DFT results

| compound | space group | functional | result |
|---|---|---|---|
| InGaAlAs3 | Imm2, No. 44 | PET-OMAD-S (machine-learned potential) | B_0 61 GPa |
| chalcopyrite BeSiAs2 | - | r2SCAN | shear modulus μ 63.9 GPa; Young modulus 153 GPa |